{"formula": "tetragonal Co3Ni12Al", "sg": "No. 123", "xc": "r2SCAN", "saturation magnetisation μ_0M_s [T]": 0.93, "spin polarization at the Fermi level [%]": -66}
{"formula": "monoclinic KCr2TiO8", "sg": "No. 12", "xc": "r2SCAN+U", "saturation magnetisation μ_0M_s [T]": 0.063, "spin polarization at the Fermi level [%]": 100}
{"formula": "triclinic C30H24MnN4O8", "sg": "No. 2", "xc": "r2SCAN+rVV10", "saturation magnetisation μ_0M_s [T]": 0.090}
{"formula": "tetragonal ordered Ba1.5Sr0.5Zn", "sg": "No. 123", "xc": "r2SCAN", "saturation magnetisation μ_0M_s [T]": 0.030, "spin polarization at the Fermi level [%]": -11}
{"formula": "hexagonal Co6RhPt", "sg": "No. 187", "xc": "r2SCAN", "saturation magnetisation μ_0M_s [T]": 1.54, "spin polarization at the Fermi level [%]": -66}
{"formula": "monoclinic ordered K1.5Na0.5PuO3", "sg": "No. 15", "xc": "r2SCAN+U", "saturation magnetisation μ_0M_s [T]": 0.47}
{"formula": "triclinic BaAg5S4", "sg": "No. 2", "xc": "r2SCAN+rVV10", "saturation magnetisation μ_0M_s [T]": 0.035, "spin polarization at the Fermi level [%]": -9}
{"formula": "YbPu(PO4)2", "sg": "C2", "xc": "r2SCAN", "saturation magnetisation μ_0M_s [T]": 0.31, "spin polarization at the Fermi level [%]": 100}
{"formula": "Li2Np2VS6", "sg": "C2/m", "xc": "r2SCAN", "saturation magnetisation μ_0M_s [T]": 0.45}
{"formula": "Sr6Ca7", "sg": "R-3m", "xc": "r2SCAN", "saturation magnetisation μ_0M_s [T]": 0.010, "spin polarization at the Fermi level [%]": 14}
{"formula": "cubic Sr6UO8", "sg": "No. 225", "xc": "r2SCAN+U", "saturation magnetisation μ_0M_s [T]": 0.086}